## BaSrPd2 (Amm2)
DFT (r2SCAN) results
Ba 5d partial density of states at the Fermi level per eV per Ba atom: 0.14
Sr 4d partial density of states at the Fermi level per eV per Sr atom: 0.11
Pd 4d partial density of states at the Fermi level per eV per Pd atom: 0.054

## CoRuP (F-43m)
DFT (r2SCAN) results
Co 3d partial density of states at the Fermi level per eV per Co atom: 1.35
Ru 4d partial density of states at the Fermi level per eV per Ru atom: 1.36
P 3p partial density of states at the Fermi level per eV per P atom: 0.15

## SrYAu2 (P4/mmm)
DFT (r2SCAN) results
Sr 4d partial density of states at the Fermi level per eV per Sr atom: 0.84
Y 4d partial density of states at the Fermi level per eV per Y atom: 0.92
Au 5d partial density of states at the Fermi level per eV per Au atom: 0.085

## MnNi5Pt2 (Pbam)
DFT (r2SCAN) results
Mn 3d partial density of states at the Fermi level per eV per Mn atom: 0.22
Ni 3d partial density of states at the Fermi level per eV per Ni atom: 0.89
Pt 5d partial density of states at the Fermi level per eV per Pt atom: 0.34

## Mg2Rh3Ir3B4 (Pm)
DFT (r2SCAN) results
Rh 4d partial density of states at the Fermi level per eV per Rh atom: 0.23
Ir 5d partial density of states at the Fermi level per eV per Ir atom: 0.22
B 2p partial density of states at the Fermi level per eV per B atom: 0.080

## Sr3CaIr8 (R3m)
DFT (r2SCAN) results
Sr 4d partial density of states at the Fermi level per eV per Sr atom: 0.089
Ca 3d partial density of states at the Fermi level per eV per Ca atom: 0.079
Ir 5d partial density of states at the Fermi level per eV per Ir atom: 0.86

## CaCoO3 (C2/c)
r2SCAN+U results
Ca 3d partial density of states at the Fermi level per eV per Ca atom: 0.008
Co 3d partial density of states at the Fermi level per eV per Co atom: 0.15
O 2p partial density of states at the Fermi level per eV per O atom: 0.14

## Sc12Fe6Al (Im-3)
DFT (r2SCAN) results
Sc 3d partial density of states at the Fermi level per eV per Sc atom: 0.83
Fe 3d partial density of states at the Fermi level per eV per Fe atom: 0.62
Al 3p partial density of states at the Fermi level per eV per Al atom: 0.32

## TiCo3Zn2 (Cmmm)
DFT (r2SCAN) results
Ti 3d partial density of states at the Fermi level per eV per Ti atom: 0.23
Co 3d partial density of states at the Fermi level per eV per Co atom: 0.36
Zn 3d partial density of states at the Fermi level per eV per Zn atom: 0.015

## ZrZn2 (P63/mmc)
DFT (r2SCAN) results
Zr 4d partial density of states at the Fermi level per eV per Zr atom: 0.56
Zn 3d partial density of states at the Fermi level per eV per Zn atom: 0.010

## Mg5Ga4Al4 (I4/m)
DFT (r2SCAN) results
Ga 4s partial density of states at the Fermi level per eV per Ga atom: 0.058
Ga 4p partial density of states at the Fermi level per eV per Ga atom: 0.56
Al 3p partial density of states at the Fermi level per eV per Al atom: 0.24

## Pt4GaAl (Cmcm)
DFT (r2SCAN) results
Pt 5d partial density of states at the Fermi level per eV per Pt atom: 0.36
Ga 4s partial density of states at the Fermi level per eV per Ga atom: 0.084
Ga 4p partial density of states at the Fermi level per eV per Ga atom: 0.20
Al 3p partial density of states at the Fermi level per eV per Al atom: 0.17